Q: What does HSE give for NaSnF5 (C2/c, no. 15)?
A: The calculated bandgap is 6.96 eV.